Calculated properties

Within r²SCAN+rVV10, Cu1 Hg1 I1 S1 [Pna2$_1$] is found to have a formation enthalpy of -0.27 eV/atom.
Within r2SCAN, Cu4 Ga2 Sc1 Zr1 [P-6m2] is found to have an electric field gradient (EFG) V$_{zz}$ at scandium nuclei of -0.57 ×10²¹ V/m², a scandium electric field gradient (EFG) asymmetry parameter of 0.00, an absolute value of the nuclear quadrupole coupling constant of scandium of 3.03 MHz, a position of the highest-frequency peak in the scandium NQR spectrum of 0.648 MHz, an electric field gradient (EFG) V$_{zz}$ at zirconium nuclei of -2.85 ×10²¹ V/m² and a zirconium electric field gradient (EFG) asymmetry parameter of 0.00.